Computed values

When Cu(Co) in tetragonal Co1 Sn2 (No. 140) (1 in 8) is calculated with r2SCAN+rVV10, the ΔE_sub is 0.22 eV.
We ran r2SCAN+rVV10 on Pm-3n V3Ge(111) on R-3m Ba2NF(0001) and found that its shortest distance across the interface is 1.92 Å and its interface dipole (ID) is 1.33 eV.
When orthorhombic Au1 C3 Ga2 Hf2 Mn4 (No. 63) (double counting: fixed, bands: r2scan, kelvin: 600) is calculated with r2SCAN+DMFT at 600 K with a fixed double counting, the magnetic-ion character at the poorer band edge in DMFT, set to 0 if gapless or if a wide band determines the gap is 0.00 %.
When MgMnZn6 (Pmm2) is calculated with r2SCAN with spin–orbit coupling, the spin-only saturation magnetization μ₀M_s is 0.38 T.
We ran r2SCAN+rVV10 shifted to the HSE06 gap on Tl2LaNpS4 (P2/m) and found that its refractive index at 8° from [001] at a wavelength of 589 nm is 2.72, its RI at 589 nm (along b) is 2.85 and its refractive index at 589 nm for light polarized almost perpendicular to the bc plane is 2.98.
When cubic CsMnCl3 (-3% biaxial strain in the (001) plane) is calculated with HSE06, the max. atomic spin moment ms is 4.504 Bohr magnetons.
When tetragonal Ge4 Pt3 Y2 Zn1 (No. 115) is calculated with r²SCAN (remark: metallic, and in good metals electrons carry most of the heat), the Pugh's ratio B/G is 3.77, the vl is 4.19 km s⁻¹, the sound velocity vT (shear mode) is 1.86 km s⁻¹, the vm is 2.09 km s⁻¹, the Debye temperature θD is 237 K and the lower limit of lattice thermal conductivity is 0.63 W/mK.
We ran r²SCAN on trigonal Au1 Hf2 Zn6 (No. 164) and found that its modulus of the zinc nuclear quadrupole coupling e²Qq/h is 6.83 MHz and its highest pure quadrupole resonance frequency of zinc is 1.89 MHz.